DFT results

tetragonal CsAl(NH2)4(100) surface [P4/n], top layer H, then NH / r²SCAN+rVV10 / surface energy: 0.20 J/m²
rhombohedral Be6NiZn intermetallic [R-3m], (11-20) face, 9.2 Å film / r²SCAN+rVV10 / surface energy: 1.98 J/m²
tetragonal copper cobalt oxide (CuCoO2) [P42/mmc], (203) face / r²SCAN+U / surface energy: 1.15 J/m²
fluorite-type CoSi2(110) surface, no spin / r²SCAN / surface energy: 1.96 J/m²
antiperovskite Mn3RhN [Pm-3m], (110) surface, ending in half a plane of Mn over MnRhN / r²SCAN / surface energy: 1.93 J/m²
KYTe2 [R-3m], (0001) surface / r²SCAN+rVV10 / surface energy: 0.52 J/m²
chalcopyrite ZnGeSb2(103) surface / PBEsol / surface energy: 0.64 J/m²
Fe13Ge3 [Pm-3m], (211) surface / r²SCAN / surface energy: 2.08 J/m²
tetragonal PtIn5 intermetallic [I4/mcm], (110) face, 3.5 Å film / PET-OMat-S (machine-learned potential) / surface energy: 0.50 J/m²
HfVW [Imma], (103) surface / r²SCAN / surface energy: 2.68 J/m²
TiCu3O4 [Cm], (010) surface, 7.3 Å film / HISS (remark: doubtful: it includes the strain energy of another functional's geometry) / surface energy: 0.59 J/m²
tetragonal In4PbBi3 intermetallic [I4/mcm], (001) face / r²SCAN+rVV10 / surface energy: 0.53 J/m²
alpha-RbN3(312) surface / r²SCAN+rVV10 / surface energy: 0.33 J/m²
monoclinic silver gold phosphide (AgAuP3) [C2/m], (010) face, top layer a half layer of Ag, then 2 P / r²SCAN / surface energy: 0.69 J/m²
In4GaN5 [P21], (201) surface / r²SCAN+rVV10 / surface energy: 1.70 J/m²
orthorhombic Cu5Au6 intermetallic [Immm], (001) face / RPBE / surface energy: 0.79 J/m²
hexagonal YSi2(10-11) surface, top layer Si, then Y / r²SCAN / surface energy: 0.61 J/m²
NaNd2OsO6 [P21/c], (010) surface, ending in O over O and Nd / r²SCAN / surface energy: 1.41 J/m²
cubic strontium yttrium oxide (Sr7YO8) [Fm-3m], (100) face / r²SCAN+rVV10 / surface energy: 0.61 J/m²
orthorhombic titanium vanadium oxide (Ti2VO4) [Fdd2], (011) face / r²SCAN / surface energy: 1.50 J/m²
orthorhombic scandium cobalt telluride (Sc7Co2Te2) [Imm2], (010) face / r²SCAN / surface energy: 0.81 J/m²
rhombohedral In6SbO12(14-50) surface [R-3], top layer 2 O, then In6SbO8 / r²SCAN / surface energy: 1.25 J/m²
AgSn2As3 [Cc], (010) surface, 12.8 Å film / HISS (remark: doubtful: it includes the strain energy of another functional's geometry) / surface energy: 0.53 J/m²
rhombohedral sodium silver indium selenide (NaAgIn2Se4) [R-3m], (01-18) face / r²SCAN / surface energy: 0.28 J/m²